Calculated properties

## sinoite (disilicon dinitride oxide)
DFT-PBEsol results
unit-cell volume (20 atoms): 240.0 Å³

## ScInSe2 in P63/mmc
r2SCAN+rVV10 results
unit-cell volume: 199.1 Å³
number of formula units Z: 2
volume per atom: 24.89 Å³